Computed values

C10H7BrN2O2 (P-1) was studied in HSE, where its computed energy gap equals 2.2 eV.
LaCu3Sb2 (P2_1/m) was studied in r2SCAN+rVV10, where its volume per atom equals 20 Å³ per atom.
HfRuRhGa (F-43m) was studied in r²SCAN, where its bare conduction-electron plasma energy Ep equals 1.81 eV, its lowest plasmon frequency equals 14.86 eV, its solar absorptance αs (opaque) equals 49 %, its visible light transmittance of a 10 nm film equals 24 % and its average imaginary part of the interband relative permittivity (800–2500 nm) equals 28.
SrInPuO6 (P-31c) was studied in r²SCAN, where its hole effective density of states (Nv) at 300 K equals 3.1e+20 cm^-3, its valence-band separation Ev1 − Ev2 within the VBM spin channel equals 0.01 eV and its separation of the valence-band edges of the two spin channels equals 0.04 eV.
Within DFT-LDA, C12H4F4Br2O2 (P-1) (remark: doubtful) is found to have an effective mass of electrons of 2.17 m_0.
Within r²SCAN, K3Ir2O6F3 (R-3c) is found to have a total magnetic moment per atom of 0.0 μB/atom.
The 193Ir Mössbauer spectrum of Ti2NiIr2CuGa2 (P-4m2) was studied in r²SCAN, where its mean isomer shift δ with respect to metallic iridium equals 0.99 mm/s.
Within r2SCAN with spin–orbit coupling, CdZnGeSe4 (I-4) is found to have a spin-orbit split-off energy of 0.36 eV, a spin-splitting energy ΔE (VB) of 0.00 meV, a valence-band spin-splitting coefficient α of 0.06 eV Å, a conduction-band spin splitting of 0.00 meV and a spin-splitting parameter α of the conduction band of 0.09 eV Å.
Cmcm InPO4(010) grown on P6_3mc ZnO(10-10) was studied in r2SCAN+rVV10 with HSE06 band edges, where its VBO (InPO4 − ZnO) equals -0.111 eV and its CBO (InPO4 − ZnO) equals 1.90 eV.
Within r²SCAN, Mo2GaC MAX phase (10-12) (P6_3/mmc) is found to have a specific surface energy of 2.0 J/m².
Within PET-MAD-S 1.6 (machine-learned potential), ZrTiSi (Ima2) is found to have a polycrystalline shear modulus in the Voigt-Reuss-Hill approximation of 77.77 GPa, an isotropic Young's modulus in the Voigt–Reuss–Hill (VRH) scheme of 190.3 GPa, a ν_VRH of 0.223, a polycrystalline longitudinal sound velocity of 6.453 km s⁻¹, a polycrystalline shear wave velocity of 3.851 km s⁻¹ and a Debye temperature from elastic wave velocities of 487.4 K.
nickel dioxide (P6_3mc) was studied in r2SCAN+U+rVV10, where its bulk modulus B equals 86 GPa.
Within r²SCAN, CaCd2 (P6_3/mmc) is found to have a resistivity–mean free path product along the worst axis of 19.3 ×10⁻¹⁶ Ω m².
Within HSE, Sr2AgF6 (Cmce) is found to have a computed energy gap of 3.2 eV.
Within r2SCAN+U, the Co 2p3/2 core level of Ba2BiCoO6 (I4/mmm) is found to have a binding energy with respect to the top of the valence band of 782.14 eV.
Within r2SCAN+rVV10, PdCu2Sb2 (Pmn2_1) is found to have a computed energy gap of 0.0 eV.